DFT results

Task: estimate the r²SCAN+rVV10 result for a-SiAlOxNy (Si:Al = 84:16, O:N = 41:59) (remark: a learned potential made the glass; this method failed its lab check; its conductivities tend to be low).
Answer: thermal conductivity at 100 K from Allen-Feldman theory 0.478 W m-1 K-1, thermal conductivity at 150 K from Allen-Feldman theory 0.764 W m-1 K-1, thermal conductivity at 200 K from Allen-Feldman theory 0.983 W m-1 K-1, thermal conductivity at 250 K from Allen-Feldman theory 1.15 W m-1 K-1, thermal conductivity at 400 K from Allen-Feldman theory 1.44 W m-1 K-1 and thermal conductivity at 500 K from Allen-Feldman theory 1.54 W m-1 K-1

Q: What does r2SCAN meta-GGA give for BaNbF6 (C2/m)?
A: The electron density-of-states effective mass is 5.7 m_e, the conduction-band effective DOS at 300 K is 3.5e+20 per cm³, the spacing of the two lowest conduction bands in the spin channel of the CBM is 0.06 eV, the energy offset to the CBM of the other spin channel is 0.44 eV, the effective mass (holes) is 39 m_e and the valence band DOS mass is 18 m_e.